Formula, Symmetry, Theory, Result
monoclinic KNa2ErI6, "C2, no. 5", r2SCAN+rVV10, cell volume (20 atoms) 786.0 Å³
monoclinic Ca2W2N5, "C2/m, no. 12", DFT (PBEsol), cell volume (18 atoms) 259.5 Å³
trigonal PbZnSeTe, "P3m1, no. 156", HSE06+D3, cell volume (8 atoms) 257.1 Å³; volume per atom 32.14 Å³
tetragonal MnNi2Cu2, "I4/mmm, no. 139", DFT (PBEsol), cell volume (10 atoms) 109.2 Å³
orthorhombic HgTi11Ge11WO48, "Amm2, no. 38", r2SCAN meta-GGA, cell volume (144 atoms) 1469 Å³
monoclinic SbSeCl, "C2/m, no. 12", rVV10, cell volume 336.6 Å³; number of atoms in the cell 12
orthorhombic NbMo5, "Cmmm, no. 65", vdW-DF3-opt1, cell volume (Z = 2) 189.0 Å³; volume per atom 15.75 Å³
monoclinic Ca4PtPd, "C2/m, no. 12", HSE06 hybrid DFT, cell volume 398.9 Å³; number of atoms in the cell 12; volume per atom 33.24 Å³
orthorhombic Sr3Al2Sn2, "Immm, no. 71", PET-OMat-S (machine-learned potential), cell volume (Z = 2) 449.8 Å³
trigonal Al2SnAs2, "P3m1, no. 156", r2SCAN+rVV10, cell volume (Z = 16) 1903 Å³
h-MgO, P63/mmc, r2SCAN+rVV10, cell volume 43.52 Å³; number of formula units Z 2
alpha-germanium monotelluride, "R3m, no. 160", DFT (PBEsol), "cell volume (hexagonal axes, 6 atoms) 157.1 Å³"